Simulation summary

| formula | experiment | functional | mean coefficient of linear thermal expansion at T = 300 K [ppm/K] | macroscopic Grüneisen parameter at 300 K | isobaric heat capacity at 300 K [J/(mol K)] | absolute entropy at 298.15 K [J/(mol K)] |
|---|---|---|---|---|---|---|
| AlB2-type TaB2 | linear thermal expansion coefficient = 8.2 10⁻⁶/K, heat capacity = 48.12 J/(mol K) (AlB2 type), standard entropy = 46 J/(mol K) (hexagonal, 298 K) | PET-OMAD-S (machine-learned potential) | 8.202 | 2.134 | 51.03 | 48.69 |